Simulation summary

Formula & Symmetry & observed & Method & Vibrational entropy (50 K) [J/(mol K)] & Vibrational entropy (100 K) [J/(mol K)] & Vibrational entropy (200 K) [J/(mol K)] & Vibrational entropy (298 K) [J/(mol K)] & Vibrational entropy (600 K) [J/(mol K)] & Vibrational entropy (1000 K) [J/(mol K)] \\
\hline
Ca₃NiMnO₆ & R3̄c & - & r2SCAN+U & 7 & 40 & 129 & 208 & 376 & 512 \\
MoZn₆ & Fm3̄m & - & r²SCAN & 25.2 & 86.8 & 185.5 & 250.6 & 369.6 & 457.8 \\
Ba₂VSe₄ & P2₁/m & - & r2SCAN+rVV10 & 54.6 & 130.9 & 232.4 & 297.5 & 416.5 & 504.7 \\
ordered In₀.₅Al₀.₅Se & I4/mcm & - & r2SCAN+rVV10 & 12.4 & 30.8 & 57.2 & 75.0 & 108.4 & 133.6 \\
Mn₂CrV₃(PO₄)₆ & P1 & - & r2SCAN+U & 32 & 130 & 364 & 569 & 1051 & 1469 \\
In2SiS3 & P-1 & - & r2SCAN+rVV10 & 53.4 & 106.8 & 181.2 & 232.2 & 330.6 & 405.6 \\
MnPdAsO₆ & C2/c & - & r2SCAN+U & 4.5 & 24.3 & 79.2 & 135.0 & 263.7 & 371.7 \\
La2TeS2 & P-3m1 & - & r2SCAN+rVV10 & 26.0 & 71.5 & 140.5 & 186.5 & 271.0 & 334.0 \\
MgAgAs-type TiPtGe & - & - & r²SCAN & 7.2 & 27.0 & 64.5 & 90.9 & 141.0 & 178.8 \\
SrCa₅Se₆ & C2/m & - & r2SCAN+rVV10 & 40 & 144 & 313 & 425 & 629 & 780 \\
ZrGeSe₃S & Cmc2₁ & - & r2SCAN+rVV10 & 22.2 & 68.4 & 146.4 & 199.8 & 300.6 & 376.2 \\
ordered InSb₀.₁₂₅As₀.₈₇₅ & F4̄3m & - & r2SCAN+rVV10 & 13.2 & 31.8 & 59.8 & 78.4 & 112.4 & 137.6 \\
Mg₂TiO₄ & P4₁22 & Mg2TiO4 (Fd-3m): standard entropy 26.13 cal/(mol K) (298 K) & r²SCAN & 2.1 & 14.7 & 58.1 & 102.9 & 204.4 & 289.1 \\
Sc₄Ir₇Ge₆ & Im3̄m & - & r²SCAN & 49 & 180 & 405 & 559 & 847 & 1061 \\
K2AgBi & Cmcm & - & r2SCAN+rVV10 & 46.0 & 98.4 & 162.4 & 201.2 & 270.4 & 321.2 \\
mullite-type Bi₂Ga₂Al₂O₉ & - & - & r²SCAN & 22 & 74 & 184 & 284 & 502 & 684 \\
BaZrN₂ & P4/nmm & - & r²SCAN & 11.6 & 34.0 & 73.2 & 103.6 & 166.0 & 215.2 \\
In₂CrS₄ & Imma & - & r²SCAN & 23.8 & 71.4 & 157.5 & 219.1 & 335.3 & 423.5 \\
Ca2BiCrO6 & Cmc21 & - & r2SCAN+U & 18 & 62 & 151 & 223 & 375 & 497 \\
Sr₂MnWO₆ & P2₁/c & - & r2SCAN+U & 19 & 67 & 161 & 235 & 389 & 512 \\
Ba₃Y₂F₁₂ & P4/mbm & - & r²SCAN & 53 & 158 & 352 & 495 & 774 & 986 \\
Cs₃W₂Cl₉ & P6₃/mmc & - & r2SCAN+U+rVV10 & 105 & 241 & 435 & 564 & 802 & 979 \\
gamma-SeO₂ & - & SeO2 (tetragonal, P42/mbc): standard entropy 66.7 J/(mol K) (298.15 K) & r2SCAN+rVV10 & 7.8 & 21.9 & 48.0 & 68.7 & 112.8 & 148.8 \\
CaMoO₄ & I4₁/amd & CaMoO4 (I41/a): standard entropy 122.6 J/(mol K) (single crystal, 298 K) & r²SCAN & 10.8 & 39.0 & 93.0 & 135.0 & 223.2 & 295.2 \\